Calculated properties

compound, space group, case, functional, remark, result, lab value
Zr3As2 (100) surface, Pnma, slab thickness = 10.5 Å, HSE06, doubtful: it includes the strain energy of another functional's geometry, surface energy 1.62 J/m², -
W3Ga, Pm-3n, -, r2SCAN, -, reflectance (450 nm) 55 %; reflectance (550 nm) 57 %; reflectance (633 nm) 58 %; reflectance (650 nm) 59 %, -
hexagonal C(0001)/hexagonal Si3N4(10-10), -, -, r²SCAN+rVV10 with HSE06 band edges, this method failed a lab check: a barrier's change between two metals on one substrate, electron barrier 3.49 eV; hole barrier 2.31 eV, "the interface of C with Si3N4: valence band offset 2.7 eV (C's edge is the higher, film, C is epitaxial graphene on 6H-SiC, XPS)"
Cu2NiSnSe4 (copper nickel tin selenide), P1, -, r²SCAN shifted to the HSE06 gap, -, refractive index at 589 nm (at 40° from a) 2.69; refractive index at 589 nm (at 24° from c) 2.84; refractive index at 589 nm (at 37° from b) 2.78, -
Zn2CrSe4, P-42m, -, r²SCAN+rVV10, -, volume 25.9 Å³ per atom, -
Al2O3, R-3m, -, r2SCAN, -, density 3.12 g/cm³; energy above competing phases 278 meV/atom; cohesive energy 6.17 eV/atom, "Al2O3 (corundum, R-3c): density 3.99 g/cm³ (ruby); Al2O3 (α, R-3c): cohesive energy 3052 kJ/mol (0 K, from formation enthalpies)"
SrCa2Au, P4mm, -, PBEsol, -, "resistivity times mean free path, ρλ (mean over directions) 19.79 10⁻¹⁶ Ω m²; resistivity times mean free path, ρλ (in the basal plane) 20.33 10⁻¹⁶ Ω m²; resistivity times mean free path, ρλ (along c) 18.80 10⁻¹⁶ Ω m²; Poisson's ratio (Hill average) 0.274; longitudinal speed of sound in a polycrystal 3.130 km/s; transverse speed of sound in a polycrystal 1.747 km/s", -
Zr4NiRu3, Pmmm, -, r2SCAN, -, energy of formation -0.60 eV per atom, -